First-principles data

| crystal | symmetry | method | remark | result |
|---|---|---|---|---|
| ScTi4Co3Pd12 | #160 | PBEsol | the magnetic order is undecided | total spin moment 2.78 μB per formula unit |
| Nb3VAs4Te4 | #5 | HSE06 | another spin order may be lower | total spin moment 2.18 μB/formula unit |
| CuInSn2O6 | Amm2 | PBEsol | - | magnetic moment 0.16 μB/formula unit |
| CsRbKAuPb3Sn | P21/m | r²SCAN+rVV10 | - | magnetic moment per formula unit 0.00 μB |
| Mo13O33 | P1 | r²SCAN+U | the magnetic order is undecided | total magnetic moment 0.00 μB per formula unit |
| BaNiC2O6 | #166 | LAK | not the ground state | net magnetic moment 2.0 μB per formula unit |
| YB3C3 | Pm-3n | HSE06 | - | magnetic moment 0.00 μB per formula unit |
| Bi2NiTiO6 | #14 | r²SCAN+U | - | magnetic moment 0.00 μB/formula unit |